DFT results

We ran EAM (force field) on Al8PdTi2 (P4/mmm) (remark: doubtful: it relaxed to a cell whose proportions differ from the given one's by over 8%) and found that its conventional cell volume (Z = 1) is 193.2 Å³ and its volume per atom is 17.56 Å³.
We ran BEEF-vdW on As2InZn (P2/m) and found that its unit cell volume is 94.00 Å³ and its number of formula units Z is 1.
We ran r2SCAN+D3(BJ) on Ca3Ag2Zn7 (R-3m) and found that its unit cell volume (hexagonal axes) is 664.6 Å³, its number of atoms in the cell is 36 and its volume per atom is 18.46 Å³.
We ran PBEsol on NbW (Amm2) and found that its cell volume V is 262.9 Å³, its number of formula units Z is 8 and its volume per atom is 16.43 Å³.
When LuNi4Sn (Cmmm) is calculated with HSE06, the volume of the conventional unit cell is 177.4 Å³ and the number of atoms in the cell is 12.
We ran PBEsol on CrPt5 (P4/mmm) and found that its cell volume is 86.23 Å³ and its number of formula units Z is 1.
We ran PBEsol on AlTaTiW (Imm2) and found that its unit-cell volume is 128.6 Å³ and its number of atoms in the cell is 8.
When Cu (Fm-3m) is calculated with GFN1-xTB (tight binding), the unit cell volume (4 atoms) is 55.96 Å³.
We ran HSE06+D3 on F6SiZn (R-3) and found that its cell volume V (hexagonal axes, Z = 3) is 267.4 Å³ and its volume per atom is 11.14 Å³.
When B2CTh (R-3m) is calculated with r2SCAN, the unit-cell volume (hexagonal axes) is 446.4 Å³ and the number of formula units Z is 9.
We ran LDA on base-centered orthorhombic (BCO) NiTi and found that its unit-cell volume (Z = 4) is 102.8 Å³.
We ran PBEsol+D3(BJ) on Si3Sb4 (Fd-3m) and found that its unit cell volume is 1389 Å³ and its number of atoms in the cell is 56.